With HSE06 + SOC, we obtain for Bi2TeS2 (R3m) an intrinsic conductivity normalised by the relaxation time τ at 300 K of 0.0026 ×10¹⁸ per Ω m s, an intrinsic conductivity normalised by the relaxation time τ at 600 K of 0.15 ×10¹⁸ per Ω m s and an intrinsic conductivity normalised by the relaxation time τ at 900 K of 0.75 ×10¹⁸ per Ω m s. With r2SCAN + SOC, we obtain for Ho2Mo2C3 (C2/m, monoclinic) (remark: The undoped crystal's own electrons and holes change the coefficient by 10 μV/K or more up to 10²¹ per cm³ at 300 K, up to 10²¹ at 600 K and up to 10²¹ at 900 K, and the second set's often at heavier doping and lower temperature too. Those values, of which some even have their sign reversed, hang on the overlap, and on giving electrons and holes the same relaxation time. r2SCAN can close a real gap) an intrinsic conductivity per relaxation time σ/τ at 300 K along the least conductive axis of 110 ×10¹⁸ per Ω m s, an intrinsic conductivity per relaxation time σ/τ at 600 K along the least conductive axis of 110 ×10¹⁸ per Ω m s and an intrinsic conductivity per relaxation time σ/τ at 900 K along the least conductive axis of 110 ×10¹⁸ per Ω m s. With r2SCAN + SOC, we obtain for Sr3Te2S (P-3m1, trigonal) an a-axis electrical conductivity per relaxation time σ/τ of the undoped material at 900 K of 0.00011 ×10¹⁸ per Ω m s and a conductivity-to-relaxation-time ratio (undoped, c direction, 900 K) of 7.2e-05 ×10¹⁸ per Ω m s. Calculations on Ag3TaTe4 (P-43m) with r2SCAN + SOC yield an intrinsic conductivity normalised by the relaxation time τ at 900 K of 0.0032 ×10¹⁸ per Ω m s. With r2SCAN + SOC, we obtain for AgCuCdGeSe4 (I-4, tetragonal) (remark: The undoped crystal's own electrons and holes change the coefficient by 10 μV/K or more up to 10¹⁸ per cm³ at 300 K, up to 10¹⁹ at 600 K and up to 10²⁰ at 900 K, and the second set's often at heavier doping and lower temperature too. Those values, of which some even have their sign reversed, hang on the gap, and on giving electrons and holes the same relaxation time. r2SCAN usually makes a gap too narrow. HSE06 gives these bands a gap of 0.76 eV) an intrinsic conductivity normalised by the relaxation time τ at 300 K of 0.10 ×10¹⁸ per Ω m s, an intrinsic conductivity normalised by the relaxation time τ at 600 K of 0.74 ×10¹⁸ per Ω m s and an intrinsic conductivity normalised by the relaxation time τ at 900 K of 1.9 ×10¹⁸ per Ω m s. With r2SCAN + SOC, we obtain for Ba2ZnBiAs (P21/m, monoclinic) (remark: The undoped crystal's own electrons and holes change the coefficient by 10 μV/K or more up to 10¹⁸ per cm³ at 600 K and up to 10¹⁹ at 900 K, and the second set's often at heavier doping and lower temperature too. Those values hang on the gap, and on giving electrons and holes the same relaxation time. r2SCAN usually makes a gap too narrow. HSE06 gives these bands a gap of 0.57 eV) an intrinsic conductivity per relaxation time σ/τ at 300 K along the least conductive axis of 0.00060 ×10¹⁸ per Ω m s, an intrinsic conductivity per relaxation time σ/τ at 600 K along the least conductive axis of 0.067 ×10¹⁸ per Ω m s and an intrinsic conductivity per relaxation time σ/τ at 900 K along the least conductive axis of 0.36 ×10¹⁸ per Ω m s. Calculations on Cu2HgGeTe3S (Cm, monoclinic) with r2SCAN + SOC (remark: The undoped crystal's own electrons and holes change the coefficient by 10 μV/K or more up to 10²⁰ per cm³ at 300 K, up to 10²⁰ at 600 K and up to 10²⁰ at 900 K, and the second set's often at heavier doping and lower temperature too. Those values, of which some even have their sign reversed, hang on the overlap, and on giving electrons and holes the same relaxation time. r2SCAN can close a real gap. HSE06 gives these bands a gap of 0.27 eV) yield an intrinsic conductivity normalised by the relaxation time τ at 300 K of 4.2 ×10¹⁸ per Ω m s, an intrinsic conductivity normalised by the relaxation time τ at 600 K of 5.7 ×10¹⁸ per Ω m s and an intrinsic conductivity normalised by the relaxation time τ at 900 K of 8.2 ×10¹⁸ per Ω m s. Calculations on MgB4 (Pnma, orthorhombic) with r2SCAN + SOC (remark: The undoped crystal's own electrons and holes change the coefficient by 10 μV/K or more up to 10¹⁸ per cm³ at 600 K and up to 10¹⁹ at 900 K, and the second set's often at heavier doping and lower temperature too. Those values hang on the gap, and on giving electrons and holes the same relaxation time. r2SCAN usually makes a gap too narrow. HSE06 gives these bands a gap of 0.67 eV) yield an intrinsic conductivity normalised by the relaxation time τ at 300 K of 0.00060 ×10¹⁸ per Ω m s, an intrinsic conductivity normalised by the relaxation time τ at 600 K of 0.11 ×10¹⁸ per Ω m s and an intrinsic conductivity normalised by the relaxation time τ at 900 K of 0.78 ×10¹⁸ per Ω m s.